DFT results

palladium vanadium sulfide (Pd3V2S8) (Pbam, No. 55) by HSE06 → calculated minimum direct band gap 1.13 eV
nickel palladium oxide (Ni2PdO6) (P-31m, No. 162) by HSE06 → calculated minimum direct band gap 2.63 eV
silver beryllium fluoride (AgBeF3) (Cmc2_1, No. 36) by HSE06 → calculated minimum direct band gap 3.88 eV
SnSbTe (P3m1) by r2SCAN+rVV10 → calculated minimum direct band gap 0.37 eV